HfTa₂ [P-6m2] | vdW-DF3-opt1 | unit cell volume (3 atoms): 56.54 Å³
AgFeAs [P4/nmm] | MACE-MPA-0 (machine-learned potential) | unit cell volume (Z = 2): 92.59 Å³
Cu₅Zn₄Te₃O₁₈ [C2/c] | DFT-r2SCAN | unit cell volume (120 atoms): 1345 Å³
TlAuTe₂ [P4/mbm] | DFT-HSE06 | unit cell volume: 268.1 Å³ | number of atoms in the cell: 8
SrScCuTe₃ [P2₁/m] | DFT-PBEsol | unit cell volume: 332.0 Å³ | number of atoms in the cell: 12
β-NaFeO2-type LiGaS₂ | DFT-r2SCAN | unit cell volume (Z = 4): 321.0 Å³
LiZrON [Cmcm] | r²SCAN+rVV10 | unit cell volume (Z = 4): 181.4 Å³ | volume per atom: 11.34 Å³
La₄HfZrRu₂As₄O₄ [I-42m] | DFT-r2SCAN | unit cell volume: 620.5 Å³ | number of formula units Z: 2
LiAgC₂N₂ [R-3m] | DFT-r2SCAN | unit cell volume (hexagonal axes): 254.6 Å³ | number of atoms in the cell: 18
B1 ZrN | AM05 | unit cell volume (Z = 4): 94.76 Å³
Zn₂SnSiN₄ [Pmn2₁] | r²SCAN+rVV10 | unit cell volume (16 atoms): 186.6 Å³
ZrNi₂Si₂ [I4/mmm] | TM | unit cell volume: 134.2 Å³ | number of formula units Z: 2 | volume per atom: 13.42 Å³
ScCoB₄ [Cmmm] | DFT-r2SCAN | unit cell volume: 205.4 Å³ | number of atoms in the cell: 24
WV3Se8 [Cm] | r²SCAN+D3(BJ) | unit cell volume: 484.6 Å³ | number of formula units Z: 2
LuHfReNi [F-43m] | DFT-r2SCAN | unit cell volume: 277.9 Å³ | number of atoms in the cell: 16
HfZrTiSnS₈ [P2/m] | r²SCAN+D3(BJ) | unit cell volume (Z = 1): 261.9 Å³ | volume per atom: 21.82 Å³
KAlF₄ [I-4m2] | PET-MAD-S 1.6 (machine-learned potential) | unit cell volume (12 atoms): 183.2 Å³
BeZnGe₂N₄ [Ama2] | PET-OMAD-S (machine-learned potential) | unit cell volume (Z = 4): 329.1 Å³
CrW₂Ni₉ [P-3m1] | DFT-r2SCAN | unit cell volume: 138.6 Å³ | number of formula units Z: 1 | volume per atom: 11.55 Å³
Ba₂ZrSnO₆ [Fm-3m] | DFT (LDA) | unit cell volume (Z = 4): 554.6 Å³
Cu₅InO₄ [P-3m1] | DFT-r2SCAN | unit cell volume: 125.2 Å³ | number of atoms in the cell: 10
Ti2Sn3C5 [R3m] | DFT-PBEsol | unit cell volume (hexagonal axes): 436.1 Å³ | number of atoms in the cell: 30 | volume per atom: 14.54 Å³
VCuI₂F [C2/m] | DFT-PBEsol | unit cell volume (Z = 2): 224.1 Å³
Na₂FeBr₄ [Cmmm] | SevenNet-0 (machine-learned potential) | unit cell volume (14 atoms): 405.3 Å³
BiO₂ [I4₁/amd] | DFT-r2SCAN | unit cell volume: 210.9 Å³ | number of atoms in the cell: 12 | volume per atom: 17.57 Å³
La₃PSe₂ [C2/m] | DFT-r2SCAN | unit cell volume (24 atoms): 679.3 Å³
YZnPO [P4/nmm] | DFT-r2SCAN | unit cell volume (Z = 2): 130.6 Å³
Zr₂C [P-31m] | DFT-r2SCAN | unit cell volume (Z = 3): 153.2 Å³
MgFe₃Cu₂Al₄ [P4/mmm] | r²SCAN+rVV10 | unit cell volume: 256.2 Å³ | number of formula units Z: 2 | volume per atom: 12.81 Å³
CBrN [I4mm] | DFT (LDA) | unit cell volume (6 atoms): 142.0 Å³ | volume per atom: 23.66 Å³
NiPtAl [Pnma] | DFT (LDA) | unit cell volume (Z = 4): 151.9 Å³
RbSbTe₂ [R3m] | DFT-r2SCAN | unit cell volume (hexagonal axes, 12 atoms): 454.2 Å³